DFT results

r2SCAN gives AlF6La (space group Fm-3m) a cell volume V (32 atoms) of 567.7 Å³.
SevenNet-0+D3(BJ) (machine-learned potential) predicts that rock-salt caesium hydride has a unit cell volume (8 atoms) of 248.8 Å³.
PET-OMat-S (machine-learned potential) predicts that Li2MnSiTe4 (space group I-42m) has a unit cell volume of 480.0 Å³, a number of formula units Z of 2 and a volume per atom of 30.00 Å³.
PBEsol predicts that Cu3AuS2 (space group R32) has a unit cell volume (hexagonal axes, Z = 3) of 327.6 Å³.
HSE06+D3(BJ) gives CuF3 (space group C2/m) a cell volume (Z = 4) of 196.3 Å³.
revPBE+D3 predicts that Ni2ZrSn (space group Fm-3m) has a cell volume of 239.7 Å³ and a number of formula units Z of 4.
r2SCAN gives Ba3Si2Sr (space group Pmc21) a conventional cell volume of 449.8 Å³ and a number of atoms in the cell of 12.
Stillinger-Weber (force field) predicts that CdHgZn3Se5 (space group Imm2) has a volume of the conventional unit cell of 494.4 Å³ and a number of formula units Z of 2.
r2SCAN gives BaSrZr2O6 (space group Pmm2) a unit cell volume of 145.7 Å³, a number of atoms in the cell of 10 and a volume per atom of 14.57 Å³.
PET-OMat-S (machine-learned potential) gives MnCo5P (space group P4/mmm) a cell volume (Z = 1) of 75.40 Å³.
SCAN gives molybdenum dinitride (space group P-6m2) a cell volume of 28.32 Å³, a number of formula units Z of 1 and a volume per atom of 9.440 Å³.
r2SCAN gives MgIn2O4 (space group Cmcm) a unit cell volume of 326.2 Å³ and a number of formula units Z of 4.
optB88-vdW gives NbSe6Te2W3 (space group Pm) a conventional cell volume (Z = 1) of 279.8 Å³.
r2SCAN predicts that AlIn5Sb6 (space group P31m) has a cell volume of 410.0 Å³, a number of atoms in the cell of 12 and a volume per atom of 34.17 Å³.
r2SCAN predicts that NaO6UV (space group P21/c) has a volume of the conventional unit cell of 519.5 Å³, a number of formula units Z of 4 and a volume per atom of 14.43 Å³.
r2SCAN+rVV10 gives In2P4SnZn (space group I-4) a unit cell volume of 381.9 Å³ and a number of atoms in the cell of 16.